YLuPdZnO6 (R3) | r2SCAN | hole mass (harmonic mean over directions) 1.680 m_e | highest zone-centre vibration of the computed cell 638.9 cm⁻¹ | energy of mixing from Y2PdZnO6 and Lu2PdZnO6 in the R-3 structure 0.836 meV/atom
tetragonal Bi4Ti3O12 (I4/mmm) | r2SCAN+D3(BJ) | hole mass (harmonic mean over directions) 1.506 m_e
Cd3ZnTe4 (Cm) | HSEsol | hole mass (harmonic mean over directions) 0.265 m_e
monoclinic Cs2Cd2SnTe4 (C2/m) | mTASK | hole mass (harmonic mean over directions) 0.945 m_e
rhombohedral CsInS2 (R-3m) | AK13 (remark: doubtful) | hole mass (harmonic mean over directions) 1.081 m_e
hexagonal Sb2O3 (P63mc), at 12 GPa | r2SCAN | hole mass (harmonic mean over directions) 0.821 m_e
orthorhombic C4H12Si (Pnma), at 6 GPa | non-SCC DFTB+LJ (tight binding) (remark: doubtful) | hole mass (harmonic mean over directions) 6.982 m_e
orthorhombic Cu2CdSiTe4 (Ama2) | PBEsol (remark: doubtful: the gap is so narrow that the bands may be inverted) | hole mass (harmonic mean over directions) 0.095 m_e
Hf2Sn2Se5S3 (Cm) | rev-vdW-DF2 (remark: doubtful) | hole mass (harmonic mean over directions) 0.850 m_e
orthorhombic MgHg2SSe2 (Cmc21) | LDA | hole mass (harmonic mean over directions) 0.175 m_e
trigonal Cs3Cl2Br (P-3m1) | PBEsol (remark: doubtful) | hole mass (harmonic mean over directions) 2.838 m_e
ZnGeN2 (R-3m) | mBJ | hole mass (harmonic mean over directions) 0.714 m_e
orthorhombic ordered Cd0.75Mg0.125Zn0.125S0.75Se0.25 (Fmm2) | PBEsol | hole mass (harmonic mean over directions) 0.315 m_e | energy of mixing from Cd3ZnS3Se and Cd3MgS3Se in the Pmm2 structure -0.740 meV/atom
monoclinic Cd4Hg2Se4TeS (Cm) | EV93 | hole mass (harmonic mean over directions) 0.191 m_e
monoclinic C11H7N (P21), +1.5% biaxial strain in the (001) plane | rVV10 | hole mass (harmonic mean over directions) 2.830 m_e | energy relative to the unstrained cell 0.299 meV/atom | mean in-plane stress, positive in tension 0.297 GPa
orthorhombic Y3NbO7 (Cmcm), +0.8% biaxial strain in the (001) plane | PBEsol | hole mass (harmonic mean over directions) 2.087 m_e | energy relative to the unstrained cell 1.437 meV/atom | mean in-plane stress, positive in tension 2.209 GPa